DFT results

Formula  Symmetry  Functional  Result
monoclinic CoO$_{2}$ (cobalt dioxide)  No. 12  r2SCAN+U  energy above hull 159 meV/atom; density 4.81 g/cm³
monoclinic Pa$_{2}$MnTl$_{2}$S$_{6}$  No. 12  r2SCAN+rVV10  energy above hull 79 meV/atom; cohesive energy 4.98 eV/atom; density 6.11 g/cm³; formation energy with spin-orbit coupling -1.281 eV/atom
Hf2ON2  C2  r2SCAN  energy above hull 76 meV/atom; cohesive energy 7.42 eV/atom; density 10.61 g/cm³; formation energy with spin-orbit coupling -2.391 eV/atom
tetragonal Sn$_{2}$ZnCdAs$_{4}$  No. 82  r2SCAN+rVV10  energy above hull 6 meV/atom; cohesive energy 2.98 eV/atom; density 5.61 g/cm³; formation energy with spin-orbit coupling -0.207 eV/atom
orthorhombic MnPbLiO$_{4}$  No. 74  r2SCAN+U  energy above hull 125 meV/atom; density 6.35 g/cm³; formation energy with spin-orbit coupling -1.617 eV/atom
monoclinic Rb$_{6}$HBr$_{3}$F$_{2}$  No. 12  r2SCAN+rVV10  energy above hull 46 meV/atom; cohesive energy 3.09 eV/atom; density 3.58 g/cm³
Li2CaGeO4  I-42m  r2SCAN  energy above hull 0.0 meV/atom; cohesive energy 5.01 eV/atom; density 3.66 g/cm³
monoclinic ZrAg$_{2}$BaF$_{8}$  No. 10  r2SCAN  energy above hull 98 meV/atom; cohesive energy 4.78 eV/atom; density 5.10 g/cm³
rhombohedral SnMnK$_{2}$I$_{6}$  No. 148  r2SCAN+U+rVV10  energy above hull 48 meV/atom; density 4.17 g/cm³; formation energy with spin-orbit coupling -1.027 eV/atom
trigonal PdCoTeO$_{6}$  No. 163  r2SCAN+U  energy above hull 0.0 meV/atom; density 6.45 g/cm³; formation energy with spin-orbit coupling -1.019 eV/atom
rhombohedral CuSr$_{2}$O$_{2}$Br  No. 166  r2SCAN  energy above hull 0.0 meV/atom; cohesive energy 4.70 eV/atom; density 4.36 g/cm³
monoclinic C$_{2}$H$_{10}$ClN$_{2}$O$_{2}$P  No. 4  r2SCAN+rVV10  energy above hull 89 meV/atom; cohesive energy 3.94 eV/atom; density 1.73 g/cm³
monoclinic NpCd$_{2}$Tl$_{3}$Se$_{6}$  No. 12  r2SCAN+rVV10  energy above hull 58 meV/atom; cohesive energy 3.35 eV/atom; density 7.94 g/cm³
cubic MnRb$_{2}$GeCl$_{6}$  No. 225  r2SCAN+U+rVV10  energy above hull 33 meV/atom; density 3.16 g/cm³
monoclinic Ti$_{6}$Ba$_{2}$O$_{11}$N$_{2}$  No. 12  r2SCAN  energy above hull 26 meV/atom; cohesive energy 6.56 eV/atom; density 4.73 g/cm³
monoclinic C$_{7}$H$_{13}$IO$_{5}$  No. 5  r2SCAN+rVV10  energy above hull 223 meV/atom; cohesive energy 4.29 eV/atom; density 2.06 g/cm³; formation energy with spin-orbit coupling -0.438 eV/atom